Calculated properties

r²SCAN+U predicts that Rb2Cu3(SeO3)4 (P-1) has a shortest Se–O distance of 1.64 Å, a shortest Cu–O distance of 1.92 Å and a shortest Rb–O distance of 2.85 Å.